First-principles data

Compound & Functional & Remark & Result \\
\hline
Pt(001)/tetragonal zirconia-type HfO$_{2}$(101) interface & r2SCAN+rVV10 & this method failed a lab check: a work of adhesion's change between two substrates & work of separation 1.40 J/m^2; W$_{ad}$ (capped at 2γ_metal) 1.40 J/m^2; equilibrium wetting angle θ$_{eq}$ 116 ° \\
cubic CuAu$_{3}$(111)/cubic YPt$_{3}$(111) & r2SCAN+rVV10 & - & work of separation 3.28 J/m^2; minimum interfacial distance 2.73 Å; CPD 0.67 eV \\
tetragonal CsN$_{3}$(112)/orthorhombic BaCeO$_{3}$(001) & r2SCAN+rVV10 & - & work of separation 0.804 J/m^2; minimum interfacial distance 2.64 Å; interface dipole Δ -1.23 eV \\
I4/mmm WSi2(001) on Pmn21 Cu2HgSiS4(110) & r2SCAN+rVV10 & this method failed a lab check: work of separation & work of separation 1.22 J/m^2 \\
Co(0001)/tetragonal zirconia-type HfO$_{2}$(101) interface & r2SCAN+rVV10 & this method failed a lab check: a work of adhesion's change between two substrates & work of separation 1.30 J/m^2; W$_{ad}$ (capped at 2γ_metal) 1.30 J/m^2; equilibrium wetting angle θ$_{eq}$ 119 ° \\
cubic Cr$_{3}$Si(110)/cubic Cu(110) & r2SCAN+rVV10 & - & work of separation 4.65 J/m^2; minimum interfacial distance 2.38 Å; CPD -0.261 eV \\
P-3m1 PtSe2(0001) on R-3m KLaTe2(0001), fit 2 & r2SCAN+rVV10 & this method failed a lab check: work of separation & work of separation 0.260 J/m^2 \\
P63/mmc MoSe2(0001) on Cmcm TlI(010) & r2SCAN+rVV10 & - & work of separation 0.31 J/m^2; minimum interfacial distance 3.53 Å; interface dipole Δ 0.01 eV \\
trigonal CaI$_{2}$(0001)/hexagonal Si$_{3}$N$_{4}$(0001) & r2SCAN+rVV10 & - & work of separation 0.435 J/m^2; minimum interfacial distance 2.94 Å; interface dipole Δ -1.74 eV \\
hexagonal NbB$_{2}$(10$\bar{1}$1)/orthorhombic ZrSi$_{2}$(001) & r2SCAN+rVV10 & - & work of separation 2.54 J/m^2; minimum interfacial distance 2.01 Å; CPD 0.00 eV \\
rhombohedral GaF$_{3}$(01$\bar{1}$2)/hexagonal ZnO(10$\bar{1}$0) & r2SCAN+rVV10 & - & work of separation 0.989 J/m^2; minimum interfacial distance 1.94 Å; interface dipole Δ 1.85 eV \\
cubic CdTe(110)/tetragonal ZrO$_{2}$(100) & r2SCAN+rVV10 & - & work of separation 0.47 J/m^2; minimum interfacial distance 2.26 Å; interface dipole Δ 0.97 eV \\
Os(0001)/MgTiO$_{3}$(10$\bar{1}$4) interface & r2SCAN+rVV10 & this method failed a lab check: a work of adhesion's change between two substrates & work of separation 1.50 J/m^2; W$_{ad}$ (capped at 2γ_metal) 1.50 J/m^2; equilibrium wetting angle θ$_{eq}$ 126 ° \\
cubic Sr$_{3}$BiN(100)/monoclinic TaON(100) & r2SCAN+rVV10 & - & work of separation 1.95 J/m^2; minimum interfacial distance 1.87 Å; interface dipole Δ -3.88 eV \\
Mo(110)/YOF(0001) interface & r2SCAN+rVV10 & this method failed a lab check: a work of adhesion's change between two substrates & work of separation 0.62 J/m^2; W$_{ad}$ (capped at 2γ_metal) 0.62 J/m^2; equilibrium wetting angle θ$_{eq}$ 145 ° \\
Rh(001)/β-gallia-type Ga$_{2}$O$_{3}$(100) interface & r2SCAN+rVV10 & this method failed a lab check: a work of adhesion's change between two substrates & work of separation 1.27 J/m^2; W$_{ad}$ (capped at 2γ_metal) 1.27 J/m^2; equilibrium wetting angle θ$_{eq}$ 126 ° \\
cubic Ca$_{3}$SnO(110)/orthorhombic Si$_{2}$N$_{2}$O(110) & r2SCAN+rVV10 & - & work of separation 1.89 J/m^2; minimum interfacial distance 2.35 Å; interface dipole Δ -2.45 eV \\
tetragonal WSi$_{2}$(001)/cubic NbRh$_{3}$(110) & r2SCAN+rVV10 & - & work of separation 5.29 J/m^2; minimum interfacial distance 2.19 Å; CPD 0.258 eV \\
Cmcm Sr3Sn2O7(001) on I-42d CuInSe2(103) & r2SCAN+rVV10 & - & work of separation 1.35 J/m^2; minimum interfacial distance 2.06 Å; interface dipole Δ -0.871 eV \\
rhombohedral KLaTe$_{2}$(10$\bar{1}$4)/cubic BP(110) & r2SCAN+rVV10 & - & work of separation 0.762 J/m^2; minimum interfacial distance 2.39 Å; interface dipole Δ -1.32 eV \\
hexagonal MoTe$_{2}$(0001)/tetragonal Ba$_{4}$As$_{2}$O(001) & r2SCAN+rVV10 & - & work of separation 0.42 J/m^2; minimum interfacial distance 3.50 Å; interface dipole Δ 1.11 eV \\
cubic Ta(110)/tetragonal ZrAl$_{3}$(001) & r2SCAN+rVV10 & - & work of separation 4.07 J/m^2; minimum interfacial distance 2.67 Å; CPD 0.64 eV \\
Mo(110) on KCl(110) (rock salt structure) & r2SCAN+rVV10 & this method failed a lab check: a work of adhesion's change between two substrates & work of separation 0.59 J/m^2; W$_{ad}$ (capped at 2γ_metal) 0.59 J/m^2; equilibrium wetting angle θ$_{eq}$ 146 ° \\
monoclinic Cu$_{2}$GeS$_{3}$(010)/SiC(110) (F$\bar{4}$3m) & r2SCAN+rVV10 & - & work of separation 2.00 J/m^2; minimum interfacial distance 1.83 Å; interface dipole Δ 0.229 eV \\